Simulation summary

Task: estimate the r²SCAN result for Ba3Pd6Tl5 (Immm).
Answer: mean atomic volume 24.8 Å³ per atom

Q: What does r²SCAN give for Ir2HfSc2 (P-3m1)?
A: The color coordinate L* is 77, the redness (a*) is -2, the b* coordinate in CIELAB colour space is 2 and the chroma C* is 3.